Computed values

Sr$_3$Mn$_2$ZnP$_4$ (P3m1, trigonal)
functional: r2SCAN+rVV10
unit cell volume (10 atoms): 238.2 Å³

TaRuRhGa (F-43m)
functional: DFT (PBEsol)
unit cell volume (16 atoms): 232.7 Å³

gamma′-Fe$_3$NiN
functional: MACE-MPA-0 (machine-learned potential)
unit cell volume (5 atoms): 52.64 Å³

face-centered cubic palladium
functional: EAM (force field)
unit cell volume: 58.86 Å³
number of atoms in the cell: 4